## Fe2InTi2 (P4/mbm)
PET-OMat-S (machine-learned potential) results
unit cell volume: 153.9 Å³
number of formula units Z: 2

## TiSi2O6 (C222)
DFT-PBEsol results
unit cell volume (Z = 2): 282.8 Å³